Calculations on tetragonal Ag₃GeTe₄ in I4̄2m, no. 121 with r2SCAN+rVV10 yield a bulk modulus B0 of 49 GPa.

Calculations on tetragonal V₅MnRu₄ in P4/mmm, no. 123 with r2SCAN meta-GGA yield a bulk modulus B0 of 195 GPa.